Calculations on W17InAs2 in P4/mmm with r2SCAN yield a unit cell volume of 341.6 Å³, a number of formula units Z of 1 and a volume per atom of 17.08 Å³.
Calculations on CuGePS in R3m, #160 with r2SCAN yield a cell volume V (hexagonal axes, Z = 3) of 224.5 Å³.
Calculations on Sr<sub>4</sub>In<sub>2</sub>C in I4<sub>1</sub>/amd, #141 with PBEsol yield a unit cell volume (Z = 4) of 865.1 Å³ and a volume per atom of 30.89 Å³.
Calculations on Cd2GePbAs4 in Fmm2 with r2SCAN yield a unit cell volume (32 atoms) of 884.3 Å³.
Calculations on YAlIn<sub>2</sub>F<sub>8</sub> in P-1, #2 with r2SCAN yield a cell volume V (Z = 1) of 189.0 Å³ and a volume per atom of 15.75 Å³.
With MEAM (force field), we obtain for NiFe in Pm-3m, #221 a cell volume of 23.23 Å³ and a number of formula units Z of 1.
Calculations on MnAl<sub>2</sub>Te<sub>4</sub> in P-42m, #111 with r2SCAN+rVV10 yield a cell volume V (7 atoms) of 219.0 Å³ and a volume per atom of 31.29 Å³.
Calculations on Mg<sub>2</sub>CdZn<sub>2</sub>Te<sub>5</sub> in I-4m2, #119 with r2SCAN+rVV10 yield a volume of the conventional unit cell of 629.4 Å³ and a number of formula units Z of 2.
Calculations on Ca<sub>2</sub>Au<sub>2</sub>Pb in P4/mbm, #127 with r2SCAN yield a cell volume of 248.8 Å³ and a number of formula units Z of 2.
With SevenNet-0 (machine-learned potential), we obtain for GaSc<sub>3</sub>SeTe<sub>5</sub> in Pm, #6 a unit cell volume of 307.3 Å³, a number of atoms in the cell of 10 and a volume per atom of 30.73 Å³.
Calculations on La<sub>5</sub>Sn<sub>2</sub>NTe in P4/mmm, #123 with r2SCAN+rVV10 yield a unit-cell volume of 281.5 Å³ and a number of atoms in the cell of 9.
With PBEsol, we obtain for Li3AgSc4Se8 in P-3m1 a cell volume of 323.2 Å³ and a number of atoms in the cell of 16.
With r2SCAN, we obtain for TiV<sub>2</sub>C<sub>3</sub> in C2/m, #12 a unit cell volume of 222.5 Å³ and a number of atoms in the cell of 24.
With rev-vdW-DF2, we obtain for LaCdGeI in R-3m, #166 a unit-cell volume (hexagonal axes, Z = 6) of 754.0 Å³.
Calculations on La3NiSiS7 in P1 with r2SCAN yield a unit-cell volume (24 atoms) of 542.6 Å³ and a volume per atom of 22.61 Å³.
With PBEsol, we obtain for Ba<sub>4</sub>Sr<sub>3</sub>Ca<sub>2</sub> in C2/m, #12 a unit cell volume of 924.4 Å³ and a number of atoms in the cell of 18.
Calculations on Sc3PdAl3Si2 in P-62m with r2SCAN+D3(BJ) yield a conventional cell volume of 151.0 Å³ and a number of formula units Z of 1.
With PBEsol, we obtain for Cs<sub>2</sub>Li<sub>2</sub>Cd<sub>2</sub>Te<sub>3</sub>Se in C2, #5 a unit-cell volume (20 atoms) of 628.0 Å³.
Calculations on Zn<sub>2</sub>GeSiN<sub>4</sub> in Pc, #7 with PET-OMat-S (machine-learned potential) yield a cell volume V of 178.2 Å³ and a number of atoms in the cell of 16.
With r2SCAN, we obtain for CsKInBi in R3m, #160 a unit-cell volume (hexagonal axes) of 528.7 Å³, a number of formula units Z of 3 and a volume per atom of 44.06 Å³.
Calculations on Cd<sub>3</sub>SSe<sub>2</sub> in Cc, #9 with PBE+D3(BJ) yield a conventional cell volume of 662.2 Å³, a number of atoms in the cell of 24 and a volume per atom of 27.59 Å³.
With PBEsol, we obtain for Sc<sub>4</sub>GaC<sub>2</sub>Bi in P-6m2, #187 a volume of the conventional unit cell of 140.4 Å³ and a number of atoms in the cell of 8.
With r2SCAN+rVV10, we obtain for YB in Cmcm, #63 a cell volume of 146.2 Å³ and a number of formula units Z of 4.
Calculations on Zn<sub>2</sub>HfSiO<sub>6</sub> in R3, #146 with PBEsol yield a unit-cell volume (hexagonal axes) of 297.6 Å³ and a number of formula units Z of 3.
With PET-OMAD-S (machine-learned potential), we obtain for Hf<sub>8</sub>AlGa<sub>3</sub>S<sub>2</sub> in P1, #1 a unit-cell volume of 258.4 Å³, a number of formula units Z of 1 and a volume per atom of 18.45 Å³.
With PBEsol, we obtain for Hf<sub>2</sub>ZrTiO<sub>8</sub> in Cmm2, #35 a conventional cell volume of 287.6 Å³, a number of formula units Z of 2 and a volume per atom of 11.98 Å³.
With r2SCAN+U, we obtain for Na<sub>15</sub>W<sub>4</sub>O<sub>20</sub> in P-1, #2 a unit-cell volume (78 atoms) of 959.4 Å³.
With r2SCAN, we obtain for Mg3NbIr4 in P4/mmm a unit cell volume (8 atoms) of 120.1 Å³ and a volume per atom of 15.02 Å³.
Calculations on Al<sub>5</sub>P<sub>3</sub>As<sub>2</sub> in R3m, #160 with MACE-MPA-0 (machine-learned potential) yield a unit-cell volume (hexagonal axes) of 651.3 Å³, a number of atoms in the cell of 30 and a volume per atom of 21.71 Å³.
Calculations on Cs3KHg2F9 in P-3m1 with r2SCAN yield a unit-cell volume of 299.4 Å³, a number of formula units Z of 1 and a volume per atom of 19.96 Å³.
With r2SCAN, we obtain for cubic perovskite CdTiO<sub>3</sub> in Pm-3m, #221 a unit cell volume of 57.11 Å³ and a number of atoms in the cell of 5.
Calculations on BiTaO<sub>4</sub> in I4<sub>1</sub>/amd, #141 with PBE yield a unit cell volume of 389.7 Å³, a number of formula units Z of 4 and a volume per atom of 16.24 Å³.